First-principles data

At the SevenNet-0 (machine-learned potential) level, Ag2MgGeS2Se2 [Fmm2] shows a cell volume V of 795.3 Å³ and a number of formula units Z of 4.

According to DFT-r2SCAN, BaTe2O7 [Imma] has a unit cell volume (40 atoms) of 579.2 Å³.

According to DFT-HSE06, AgInS2 [Pna21] has a volume of the conventional unit cell of 398.9 Å³ and a number of atoms in the cell of 16.

At the DFT-r2SCAN level, VPd6Cd [P4/mmm] shows a volume of the unit cell (8 atoms) of 121.1 Å³ and a volume per atom of 15.14 Å³.

According to DFT-r2SCAN, Cu3HfO5 [C2/m] has a unit cell volume (Z = 4) of 396.0 Å³.

At the r2SCAN+rVV10 level, In3GaTe4 [I-42m] shows a cell volume of 495.8 Å³ and a number of atoms in the cell of 16.

At the AM05 level, AlY2LuO6 [P3m1] shows a unit cell volume of 121.0 Å³ and a number of formula units Z of 1.

At the mBEEF level, TlScCdF6 [P312] shows a volume of the unit cell of 170.8 Å³ and a number of formula units Z of 1.

At the DFT-r2SCAN level, Co2GeSc2 [Immm, orthorhombic] shows a unit-cell volume (Z = 2) of 157.5 Å³.

According to DFT-r2SCAN, Ni2O6WZn [R3, rhombohedral] has a volume of the conventional unit cell (hexagonal axes) of 312.9 Å³ and a number of formula units Z of 3.

According to DFT-PBEsol, CeCuO4Zn [I4mm, tetragonal] has a conventional cell volume of 166.5 Å³ and a number of atoms in the cell of 14.

According to SevenNet-0 (machine-learned potential), fcc Cu has a unit cell volume of 47.15 Å³, a number of atoms in the cell of 4 and a volume per atom of 11.79 Å³.

At the PBE+D3(BJ) level, Mo3S8Sn [Imm2, orthorhombic] shows a unit cell volume (Z = 2) of 444.6 Å³.

At the DFT-r2SCAN level, PbZn3SSe3 [Pmm2] shows a unit cell volume of 201.6 Å³ and a number of formula units Z of 1.

At the DFT-r2SCAN level, CoFeSi2Y [I-4m2, tetragonal] shows a cell volume of 146.8 Å³ and a number of atoms in the cell of 10.

At the SevenNet-l3i5+D3(BJ) (machine-learned potential) level, Bi2Mg2Sr [I4/mmm, tetragonal] shows a conventional cell volume (10 atoms) of 305.3 Å³.